DFT-HSE06 run on cubic yttrium sesquioxide (Ia-3), Ca_Y–Si_Y (remark: the host may rearrange around Ca_Y–Si_Y(+2)) finished: μ_spin(q = +2) = 2 μB
r2SCAN with HSE06 band edges run on CdZn4Se5 (I-4m2), Zn vacancy, site 4e at 0 0 0.39 (remark: further charges may be stable) finished: zero-phonon line for electron capture in charge state -1 = 1.18 eV, Franck–Condon shift for electron capture at charge -1 = 0.42 eV, mean phonon energy of the q → q − 1 electron-capture transition with q = -1 = 18 meV, S (Huang–Rhys, lower bound) for e⁻ capture at q = -1 = 23.3, classical electron capture barrier for charge state -1 = 0.35 eV, PL peak position for radiative electron capture by the -1 charge state = 0.76 eV
r2SCAN+rVV10 run on NbSeSBr2 (P-1) finished: m_dh* = 4.0 m0, N_V (300 K) = 2e+20 cm^-3, energy separation between the two highest valence bands = 0.79 eV
DFT-PBEsol run on B4N3P (Pm) finished: hole effective mass m_h* harmonically averaged over directions = 0.294 m0, VRH shear modulus G = 262.5 GPa, Young's modulus E in the Hill approximation = 603.2 GPa, ν_VRH = 0.149, calculated Vickers hardness (empirical relation) = 39.63 GPa
DFT-r2SCAN run on SrHg3 (P63/mmc), neutral Hg vacancy, Hg-rich finished: formation enthalpy = 0.64 eV
DFT-r2SCAN run on FeTh2S5 (C2/c), T = 600 K finished: frequency ω at which the normalized cumulative κ_L of 100 nm grains reaches 50% = 42 cm^-1, frequency ω at which the normalized cumulative κ_L of 100 nm grains reaches 90% = 130 cm^-1
DFT-r2SCAN run on La2AgGa3Al4 (P-4m2) finished: imaginary dielectric function ε_2 (interband only) at 3 eV = 21, imaginary dielectric function ε_2 (interband only) at 5 eV = 7.1
DFT-r2SCAN run on Sc2Pd3Sn2 (R3m) finished: unscreened Drude plasma energy = 3.63 eV, smallest principal Drude plasma energy ħω_p = 3.43 eV, lowest plasmon frequency = 13.13 eV, solar absorptance at zero transmittance = 51 %, daylight transmission at 10 nm thickness = 33 %, width of the hyperbolic frequency range = 0.00 eV
DFT-r2SCAN run on CaMg4SnBi2 (Amm2), (106)-oriented surface finished: surface energy = 0.47 J/m^2
DFT-r2SCAN run on double perovskite tricalcium tungstate, (010)-oriented surface finished: surface energy = 1.13 J/m^2
DFT-PBEsol run on CsNa2BiBr6 (R3), -2.4% biaxial strain in the (0001) plane finished: lowest zone-centre optic mode frequency (negative when imaginary) = 29.87 cm^-1, one-third of the trace of the high-frequency dielectric tensor = 3.558, static refractive index n(0) averaged over directions = 1.886, Δn (n_e − n_o) = -0.009
DFT-r2SCAN run on Y12Ni6Zn (Im-3) finished: shortest Ni–Ni bond length = 2.35 Å, nearest-neighbour bond length d(Y–Ni) = 2.67 Å, nearest-neighbour bond length d(Y–Zn) = 3.43 Å
DFT-r2SCAN run on BaCaP4O12 (P21/c) finished: shear modulus μ = 25.6 GPa, tensile modulus = 63.9 GPa, Poisson coefficient = 0.25, calculated density = 3.20 g/cc, bulk modulus of elasticity = 41.9 GPa, elastic anisotropy index Aᵁ = 0.90
DFT-r2SCAN run on Ba2PdAuAl4 (Amm2) finished: second-order elastic constant C11 = 96.6 GPa, second-order elastic constant C12 = 38.6 GPa, second-order elastic constant C13 = 31.5 GPa, second-order elastic constant C22 = 127 GPa, second-order elastic constant C23 = 28.8 GPa, second-order elastic constant C33 = 75.6 GPa
r2SCAN+rVV10 run on Rb4Ce3SbSe8 (R-3m) finished: avg. Bader charge (Rb) = 0.79 e, avg. Bader charge (Ce) = 1.81 e, avg. Bader charge (Sb) = 1.09 e, avg. Bader charge (Se) = -1.21 e
DFT-r2SCAN run on K2Mo9S11 (R-3c) finished: bulk modulus B = 52 GPa